Simulation summary

formula; space group; method; result
SnLa₂Ca; P4/mmm, No. 123; r2SCAN; DOS at the Fermi level (SOC included) 1.01 per eV per atom
Al₆AuLa₂Ge₄; R3̄m, No. 166; r2SCAN; DOS at the Fermi level (SOC included) 0.25 per eV per atom
LiScPuCl6; P-31c; r2SCAN+rVV10; DOS at the Fermi level (SOC included) 0.59 per eV per atom
Al₅Au₃Zr₂; Cmc2₁, No. 36; r2SCAN; DOS at the Fermi level (SOC included) 0.27 per eV per atom
Ag4InSb; F-43m; r2SCAN; DOS at the Fermi level (SOC included) 0.31 per eV per atom
BiGaPt₂; P2₁/m, No. 11; r2SCAN; DOS at the Fermi level (SOC included) 0.41 per eV per atom
In₃AuPt₁₂; P4/mmm, No. 123; r2SCAN; DOS at the Fermi level (SOC included) 0.81 per eV per atom
Au₂Sr₆P; Pnnm, No. 58; r2SCAN; DOS at the Fermi level (SOC included) 0.67 per eV per atom
AuNi₃La₂Ge₄; P4̄m2, No. 115; r2SCAN; DOS at the Fermi level (SOC included) 0.51 per eV per atom
TaCr4Al; F-43m; r2SCAN; "DOS at the Fermi level (SOC included) 0.42 per eV per atom; E_coh (SOC) 4.11 eV per atom"
Y6IrTe2; P-62m; r2SCAN+rVV10; DOS at the Fermi level (SOC included) 0.89 per eV per atom
RhNi₂Ta; P4/mmm, No. 123; r2SCAN; "DOS at the Fermi level (SOC included) 0.16 per eV per atom; E_coh (SOC) 5.92 eV per atom"
ZrCoIrGa; F-43m; r2SCAN; DOS at the Fermi level (SOC included) 0.28 per eV per atom
Pt₃IrV₁₂; Pmmm, No. 47; r2SCAN; "DOS at the Fermi level (SOC included) 1.07 per eV per atom; E_coh (SOC) 5.36 eV per atom"
Ni₂TaB₂; I4/mmm, No. 139; r2SCAN; "DOS at the Fermi level (SOC included) 0.42 per eV per atom; E_coh (SOC) 6.36 eV per atom"
Sn₂Pt₄La; I4/mcm, No. 140; r2SCAN; DOS at the Fermi level (SOC included) 0.35 per eV per atom